DFT results

| crystal | symmetry | method | result |
|---|---|---|---|
| HgBr | I4/mmm, tetragonal | r2SCAN+rVV10 | Hg 5d electron count per atom (filled states) 9.9; centre of gravity of the occupied Hg 5d states with respect to the top of the valence band -5.57 eV; Br 4p electron count per atom (filled states) 5.6; centre of gravity of the occupied Br 4p states with respect to the top of the valence band -1.95 eV |
| Li2TlPS4 | I-42m, tetragonal | DFT-r2SCAN | Tl 6s electron count per atom (filled states) 1.9; centre of gravity of the occupied Tl 6s states with respect to the top of the valence band -3.81 eV; Tl 6p electron count per atom (filled states) 1.0; P 3p electron count per atom (filled states) 2.8; S 3p electron count per atom (filled states) 4.7; centre of gravity of the occupied S 3p states with respect to the top of the valence band -2.60 eV |
| MnPa2Se6 | P21/c | DFT-r2SCAN | Mn 3d electron count per atom (filled states) 5.3; centre of gravity of the occupied Mn 3d states with respect to the top of the valence band -3.53 eV; Pa 6d electron count per atom (filled states) 2.7; Pa 5f electron count per atom (filled states) 1.7; centre of gravity of the occupied Pa 5f states with respect to the top of the valence band -2.01 eV; Se 4p electron count per atom (filled states) 4.4 |
| La2PtCuGe2 | P-6m2, hexagonal | DFT-r2SCAN | Cu 3d electron count per atom (filled states) 9.7; normalized first moment of the occupied Cu 3d projected density of states about E_F -2.90 eV; Ge 4s electron count per atom (filled states) 1.4; normalized first moment of the occupied Ge 4s projected density of states about E_F -8.37 eV; Ge 4p electron count per atom (filled states) 3.2; normalized first moment of the occupied Ge 4p projected density of states about E_F -2.16 eV |
| Y2ScZr | P4mm, tetragonal | DFT-r2SCAN | Y 4d electron count per atom (filled states) 2.1; normalized first moment of the occupied Y 4d projected density of states about E_F -1.02 eV; Sc 3d electron count per atom (filled states) 1.7; normalized first moment of the occupied Sc 3d projected density of states about E_F -0.88 eV; Zr 4d electron count per atom (filled states) 3.1; normalized first moment of the occupied Zr 4d projected density of states about E_F -1.05 eV |
| Eu2MgIrO6 | P21/c | DFT-r2SCAN | Eu 5d electron count per atom (filled states) 1.1; normalized first moment of the occupied Eu 5d projected density of states about E_F -4.33 eV; Eu 4f electron count per atom (filled states) 6.4; normalized first moment of the occupied Eu 4f projected density of states about E_F -0.84 eV; Ir 5d electron count per atom (filled states) 6.5; normalized first moment of the occupied Ir 5d projected density of states about E_F -4.28 eV |
| ScHfFeCo | F-43m | DFT-r2SCAN | Sc 3d electron count per atom (filled states) 2.0; normalized first moment of the occupied Sc 3d projected density of states about E_F -1.92 eV; Hf 5d electron count per atom (filled states) 3.2; normalized first moment of the occupied Hf 5d projected density of states about E_F -2.10 eV; Fe 3d electron count per atom (filled states) 7.0; normalized first moment of the occupied Fe 3d projected density of states about E_F -1.33 eV |
| PdIn | P213, cubic | DFT-r2SCAN | Pd 4d electron count per atom (filled states) 9.3; normalized first moment of the occupied Pd 4d projected density of states about E_F -3.05 eV; In 5s electron count per atom (filled states) 1.0; normalized first moment of the occupied In 5s projected density of states about E_F -6.01 eV; In 5p electron count per atom (filled states) 2.0; normalized first moment of the occupied In 5p projected density of states about E_F -3.54 eV |
| Ti6PtAs2 | P-62m, hexagonal | DFT-r2SCAN | Ti 3d electron count per atom (filled states) 3.0; normalized first moment of the occupied Ti 3d projected density of states about E_F -1.61 eV; Pt 5d electron count per atom (filled states) 8.7; normalized first moment of the occupied Pt 5d projected density of states about E_F -4.66 eV; As 4s electron count per atom (filled states) 1.6; normalized first moment of the occupied As 4s projected density of states about E_F -11.94 eV |
| CaLa4Al5 | P4/mmm, tetragonal | DFT-r2SCAN | La 5d electron count per atom (filled states) 2.3; normalized first moment of the occupied La 5d projected density of states about E_F -1.83 eV; La 4f electron count per atom (filled states) 0.2; normalized first moment of the occupied La 4f projected density of states about E_F -0.96 eV; Al 3p electron count per atom (filled states) 2.1; normalized first moment of the occupied Al 3p projected density of states about E_F -1.43 eV |
| Ag4Au2In3 | P-1 | DFT-r2SCAN | Ag 4d electron count per atom (filled states) 9.8; normalized first moment of the occupied Ag 4d projected density of states about E_F -5.14 eV; Au 5d electron count per atom (filled states) 9.7; normalized first moment of the occupied Au 5d projected density of states about E_F -4.79 eV; In 5s electron count per atom (filled states) 1.3; normalized first moment of the occupied In 5s projected density of states about E_F -5.90 eV |
| TiIrAu | Cmcm | DFT-r2SCAN | Ti 3d electron count per atom (filled states) 2.8; normalized first moment of the occupied Ti 3d projected density of states about E_F -2.51 eV; Ir 5d electron count per atom (filled states) 8.0; normalized first moment of the occupied Ir 5d projected density of states about E_F -3.20 eV; Au 5d electron count per atom (filled states) 9.7; normalized first moment of the occupied Au 5d projected density of states about E_F -4.96 eV |
| CeNiB4 | I4/mmm, tetragonal | DFT-r2SCAN | B 2p electron count per atom (filled states) 2.4; normalized first moment of the occupied B 2p projected density of states about E_F -4.56 eV |
| C20H38N2O8 | P-1, triclinic | r2SCAN+rVV10 | N 2p electron count per atom (filled states) 3.4; centre of gravity of the occupied N 2p states with respect to the top of the valence band -4.66 eV |
| Y3RhPt2AlSn2 | Amm2 | DFT-r2SCAN | Al 3p electron count per atom (filled states) 2.2; normalized first moment of the occupied Al 3p projected density of states about E_F -2.62 eV; Sn 5s electron count per atom (filled states) 1.3; normalized first moment of the occupied Sn 5s projected density of states about E_F -7.86 eV; Sn 5p electron count per atom (filled states) 2.8; normalized first moment of the occupied Sn 5p projected density of states about E_F -2.96 eV |
| ScWB3 | Cmcm | DFT-r2SCAN | Sc 3d electron count per atom (filled states) 2.0; normalized first moment of the occupied Sc 3d projected density of states about E_F -3.08 eV; W 5d electron count per atom (filled states) 4.8; normalized first moment of the occupied W 5d projected density of states about E_F -3.76 eV; B 2p electron count per atom (filled states) 2.5; normalized first moment of the occupied B 2p projected density of states about E_F -4.56 eV |